Calculated properties

r2SCAN run on orthorhombic Co₅Ti₇Zr (Imm2) finished: ⟨q_Bader⟩(Zr) = 1.01 e, ⟨q_Bader⟩(Ti) = 0.84 e, ⟨q_Bader⟩(Co) = -1.38 e
r²SCAN+rVV10 with HSE06 band edges run on R-3m CuAlO2(01-12) on R-3m AgScO2(01-12), fit 2 finished: hole barrier from CuAlO₂ into AgScO₂ = 0.674 eV, electron barrier from AgScO₂ into CuAlO₂ = 0.649 eV
r²SCAN+rVV10 run on Ba7Br2Cl12 (P-6) finished: specific heat at constant volume at 298 K = 0.327 kJ/(kg K)
r²SCAN+rVV10 run on NiMnSnSe3 (P21/m) finished: DOS at the Fermi level (SOC included) = 0.36 per eV per atom
WC run on AlB2-type magnesium diboride (P6/mmm) finished: near-Fermi-level density of states (DOS, window half-width ≈ 0.4 eV) = 0.227 states/eV per atom
sX-LDA run on NaBr (P42/mnm) finished: theoretical Eg = 4.8 eV [lab value: NaBr (NaCl structure, Fm-3m): band gap 7.5 eV (approximate value)]
r2SCAN run on tetragonal AuCu₆Pt (P4/mmm) finished: plasma frequency = 6.29 eV, square root of the mean-square Fermi velocity = 9.19 ×10⁵ m/s, bulk resistivity × electron mean free path = 11.9 ×10⁻¹⁶ Ω m², minimum plasma energy ħω_p = 6.23 eV, largest intraband plasma frequency = 6.32 eV, resistivity × MFP along the best axis = 11.8 ×10⁻¹⁶ Ω m²
r2SCAN run on monoclinic InZnIrLa₂ (P2₁/m) finished: bandwidth of hyperbolic dispersion = 0.00 eV, ⟨ε2^inter⟩ (800–2500 nm) = 41
r2SCAN run on V4ZnC2As (P-6m2) finished: K0 = 182 GPa
r2SCAN run on orthorhombic Ca₂PF (Pmmn) finished: second-order elastic constant C44 = 34.9 GPa, second-order elastic constant C55 = 34.1 GPa, second-order elastic constant C66 = 34.4 GPa
PBEsol run on trigonal La₂STeH₂ (P3̄m1) finished: elastic tensor component C33 = 120.2 GPa, elastic tensor component C44 = 56.04 GPa, ν_VRH = 0.225, speed of sound (longitudinal, polycrystalline) = 4.814 km s⁻¹, polycrystalline shear wave velocity = 2.867 km s⁻¹, θD from the mean sound velocity = 351.1 K
r²SCAN+rVV10 run on monoclinic potassium tetrachloridoferrate(III) (P2₁/c), (0 0 1) surface, thickness t = 4.9 Å finished: surface electron affinity (EA) = 5.3 eV
HSE06+SOC run on monoclinic C₂H₁₀Ce₂F₁₀N₂ (C2/c), electron carriers (remark: The electrons are so heavy that they may hop rather than move in bands, which the calculation assumes) finished: Seebeck coefficient at 600 K and a carrier concentration of 1e+18 cm⁻³ = -878 μV K⁻¹, Seebeck coefficient at 600 K and a carrier concentration of 1e+19 cm⁻³ = -680 μV K⁻¹, Seebeck coefficient at 600 K and a carrier concentration of 1e+20 cm⁻³ = -481 μV K⁻¹, Seebeck coefficient at 600 K and a carrier concentration of 1e+21 cm⁻³ = -282 μV K⁻¹
r2SCAN run on cubic BiInCu (F4̄3m) finished: plasma frequency = 7.74 eV, square root of the mean-square Fermi velocity = 11.2 ×10⁵ m/s, bulk resistivity × electron mean free path = 9.66 ×10⁻¹⁶ Ω m²
r2SCAN run on Au₀.₅Ta₀.₅ (Im3̄m), randomly mixed alloy (remark: The cell didn't keep the structure that is given, since it was strained by 19%, so its values are those of a distorted form) finished: formation energy per atom = 0.0 eV/atom
BEEF-vdW run on cubic Cd₄As₂I₃ (Pa3̄) finished: theoretical Eg = 1.1 eV
r²SCAN+U run on BaGd2CuO5 (Pnma) finished: magnetic moment = 0.0 Bohr magnetons per atom
r2SCAN run on BaGaAsO (P63mc) finished: max. EO coefficient rij = 1.46 pm/V, max. electro-optic FOM (n³r) = 17.8 pm/V, maximum n³r/ε with ε along the applied field = 1.65 pm/V
r2SCAN run on hexagonal Fe₃ScB₂ (P6/mmm) finished: K0 = 196 GPa
r²SCAN+U run on Mg2NiF6 (P42/mnm), at 300 K finished: median free path of the heat carriers = 25 nm, median speed of heat-carrying phonons = 3.5 km s⁻¹, median phonon scattering time for heat-carrying modes = 6.6 ps
r2SCAN run on rhombohedral PtTl₃Li₃O₈ (R3̄m) finished: zz component of the Li electric-field-gradient tensor in its principal axis system = 0.111 ×10²¹ V/m², asymmetry parameter of the electric field gradient at Li = 0.93, magnitude of e²qQ/h at the Li site = 0.108 MHz, highest-frequency Li NQR line = 0.061 MHz, zz component of the Tl electric-field-gradient tensor in its principal axis system = 21.7 ×10²¹ V/m², asymmetry parameter of the electric field gradient at Tl = 0.02
r2SCAN run on monoclinic Ga₂Pd₈Zr (C2/m) finished: shortest Pd–Ga bond length = 2.48 Å, shortest Zr–Pd bond length = 2.68 Å
r2SCAN run on orthorhombic BiSr₃O₃Cl₃ (Pnma) finished: r2SCAN band gap without spin-orbit coupling = 4.47 eV
MACE-MPA-0 (machine-learned potential) run on tetragonal Sn₄Te₅ (I4/m) finished: minimum optical phonon frequency ω_min at the Γ point (imaginary modes negative) = -30.46 cm-1